According to DFT-r2SCAN, V2Mo2C3 (C2/m, No. 12) has a density of 7.40 g/cm³, an energy above competing phases of 63 meV/atom, a cohesive energy of 6.56 eV/atom and a states at Fermi level of 0.50 per eV per atom.

According to DFT-r2SCAN, Hg4SSeTe2 (R-3m, No. 166) (P = 1.5 GPa) has a lowest optical phonon at the zone centre (negative if imaginary) of -79.74 cm⁻¹.

According to r²SCAN with HSE06 band edges, oxygen incorporated on the nitrogen sublattice in Zn2GeSiN4 (P21, No. 4) (Wyckoff position 2a (0.06, 0.34, 0.9)) has a transition level above valence band (+1/0) of 4.12 eV and a transition level below conduction band (+1/0) of 0.04 eV.

At the r²SCAN with HSE06 band edges level, Cu on Be's site in Cu2BeSiS4 (I-42m) (in the growth that favours it most) (remark: further charges may be stable) shows a formation energy with Fermi level at valence band top (charge -1) of 0.83 eV and a formation energy with Fermi level at valence band top (charge -2) of 3.75 eV.

According to DFT-PBEsol, full-Heusler MnRh2Sb (Fm-3m) has a theoretical band gap of 0.00 eV.

At the DFT-r2SCAN level, Hf2N2Se (P-3m1, No. 164) (at a temperature of 600 K) shows a lattice thermal conductivity (a) of 8.4 W/(m K), a lattice thermal conductivity (b) of 8.4 W/(m K) and a lattice thermal conductivity (c) of 3.6 W/(m K).

According to r²SCAN+rVV10, C2H8NCl (P21/m, No. 11) has a quadrupole coupling size (Cl) of 5.90 MHz and a highest NQR line (Cl) of 3.08 MHz.

At the r²SCAN+rVV10 level, SiNF (Pmn21, No. 31) (at a temperature of 300 K) shows a median speed (heat carriers along the best direction) of 4.9 km/s and a median lifetime (heat carriers along the best direction) of 4.6 ps.

At the r²SCAN+rVV10 level, C24H32CoN10O10 (P-1, No. 2) shows a nearest neighbours (O–H) of 0.98 Å, a nearest neighbours (N–H) of 1.04 Å, a nearest neighbours (C–H) of 1.07 Å, a nearest neighbours (C–O) of 1.26 Å, a nearest neighbours (C–N) of 1.33 Å and a nearest neighbours (C–C) of 1.37 Å.

At the DFT-HSE06 level, Sr2PaScAs4 (P2/m, No. 10) shows a theoretical least direct gap of 0.74 eV, a theoretical band gap with spin-orbit coupling of 0.65 eV and a theoretical least direct gap with spin-orbit coupling of 0.65 eV.

At the r²SCAN+U+rVV10 level, V3SBr4Cl3 (Cm, No. 8) shows a mean Bader charge (V) of 1.65 e, a mean Bader charge (S) of -0.92 e, a mean Bader charge (Br) of -0.55 e and a mean Bader charge (Cl) of -0.61 e.

At the DFT-PBEsol level, Rh4NiCu5 (P3m1, No. 156) (at the lattice parameters of Co4NiCu5) shows a mean distance to the nearest neighbour of 2.437 Å and a mean distance from the Rh site to its 12 nearest neighbours of 2.511 Å.